Task: estimate the PBEsol result for trigonal Ag1 Bi2 Hg1 Sr2 [P3m1].
Answer: unit cell volume 364.4 Å³ and number of formula units Z 2

Q: What does TM give for Mg3ZnO4 [P4/mmm]?
A: The unit cell volume is 75.72 Å³, the number of atoms in the cell is 8 and the volume per atom is 9.466 Å³.

Q: What does r²SCAN+D3(BJ)-ATM give for tetragonal Hf1 Pd2 Zr3 [P4mm]?
A: The volume of the unit cell (6 atoms) is 117.9 Å³.

Task: estimate the WC result for tetragonal B1 Cd3 N3 [P4/mmm].
Answer: unit cell volume 93.30 Å³ and number of formula units Z 1

Q: What does HSE12 give for Y4InAl [P-6m2]?
A: The unit cell volume is 165.9 Å³ and the number of formula units Z is 1.

Task: estimate the r²SCAN result for B1 tantalum carbide.
Answer: volume of the unit cell (Z = 4) 88.85 Å³

Task: estimate the r²SCAN result for Cs2Pb2Si4O11 [C2/m].
Answer: unit cell volume (Z = 2) 688.9 Å³ and volume per atom 18.13 Å³

Q: What does HSE06 give for monoclinic Si1 Sn1 [Cm]?
A: The cell volume V is 321.1 Å³ and the number of atoms in the cell is 12.

Task: estimate the r²SCAN result for BeP2 [P21/c].
Answer: volume of the unit cell 390.4 Å³ and number of atoms in the cell 24

Q: What does PBEsol give for tetragonal Fe1 Si2 Ta2 [P4/mbm]?
A: The cell volume (10 atoms) is 140.4 Å³.

Q: What does r²SCAN give for monoclinic LiReO4 (lithium perrhenate) [C2/m]?
A: The volume of the conventional unit cell is 655.2 Å³, the number of formula units Z is 8 and the volume per atom is 13.65 Å³.

Task: estimate the r²SCAN result for monoclinic Al1 In3 N3 Sb1 [Cm].
Answer: cell volume 283.1 Å³ and number of formula units Z 2

Task: estimate the r²SCAN result for cubic K1 Na1 S1 [P-43m].
Answer: unit cell volume 338.4 Å³, number of atoms in the cell 12 and volume per atom 28.20 Å³

Q: What does PET-MAD-S 1.6 (machine-learned potential) give for tetragonal Be1 Mg2 N2 [I4/mmm]?
A: The cell volume is 106.2 Å³ and the number of atoms in the cell is 10.

Q: What does r²SCAN give for hexagonal Ba1 Te6 W1 Y2 [P63/m]?
A: The volume of the conventional unit cell (60 atoms) is 2267 Å³.

Q: What does r²SCAN give for Zr2Rh3Pd3 [Pmmm]?
A: The unit cell volume is 124.6 Å³ and the number of formula units Z is 1.

Q: What does PET-OMat-S (machine-learned potential) give for Cd4CBr4 [I4/mmm]?
A: The unit cell volume (18 atoms) is 404.6 Å³.

Task: estimate the r²SCAN result for SrNbO3 [Im-3].
Answer: cell volume 524.4 Å³, number of formula units Z 8 and volume per atom 13.11 Å³

Q: What does LAK give for monoclinic Ca3WO6 (tricalcium tungstate) [P21/c]?
A: The cell volume V (20 atoms) is 260.6 Å³ and the volume per atom is 13.03 Å³.

Q: What does r²SCAN give for monoclinic Hf31 O64 Ru1 [Cm]?
A: The unit-cell volume is 2143 Å³ and the number of formula units Z is 2.

Task: estimate the r²SCAN result for orthorhombic Ir1 Mg1 Sn2 [Cmcm].
Answer: unit cell volume (Z = 4) 326.5 Å³ and volume per atom 20.40 Å³

Q: What does r²SCAN give for hexagonal Be1 C1 Ca1 [P63/mmc]?
A: The unit cell volume is 74.10 Å³ and the number of atoms in the cell is 6.

Q: What does r²SCAN+D4 give for trigonal Cu1 H1 S1 [P-3m1]?
A: The cell volume (6 atoms) is 81.90 Å³ and the volume per atom is 13.65 Å³.

Task: estimate the PBEsol result for alpha-cesium chloride.
Answer: cell volume V 67.47 Å³, number of formula units Z 1 and volume per atom 33.73 Å³